Compound  Symmetry  Method  Nearest neighbours (P–N) [Å]  Nearest neighbours (Zn–N) [Å]  Nearest neighbours (La–N) [Å]
LaZn2PN4  I-42m  r2SCAN meta-GGA  1.66  2.07  2.51